compound & space group & functional & result \\
\hline
Al3Rh2W & No. 123 & HSE06 & volume of the conventional unit cell (Z = 1) 82.54 Å³; volume per atom 13.76 Å³ \\
Al2GaP3 & No. 44 & PET-MAD-S 1.6 (machine-learned potential) & volume of the conventional unit cell (Z = 2) 245.2 Å³ \\
NaSnN & P63mc & r²SCAN+rVV10 & volume of the conventional unit cell 103.1 Å³; number of atoms in the cell 6 \\
yttrium orthoscandate (YScO3) & No. 73 & r²SCAN & volume of the conventional unit cell 1071 Å³; number of formula units Z 16 \\